Computed values

We ran r2SCAN+U on CuCr3O8 (C2/m) and found that its other spins edge below the valence band top is 0.50 eV and its other spins edge above the conduction band bottom is 0.19 eV.
We ran r2SCAN+U on rhombohedral CoCr2MnO6 (R3, no. 146) and found that its other spins edge below the valence band top is 0.67 eV and its other spins edge above the conduction band bottom is 0.85 eV.
We ran r2SCAN+U on triclinic O8PuSe2Sr (P-1, no. 2) and found that its other spins edge below the valence band top is 0.02 eV and its other spins edge above the conduction band bottom is 0.35 eV.
We ran r2SCAN+U+rVV10 on Cs2LiTiCl6 (Immm) and found that its other spins edge below the valence band top is 1.56 eV and its other spins edge above the conduction band bottom is 0.66 eV.